Calculated properties

We ran r2SCAN on HfHg2 [Fd-3m] and found that its volume of the unit cell is 513.3 Å³, its number of formula units Z is 8 and its volume per atom is 21.39 Å³.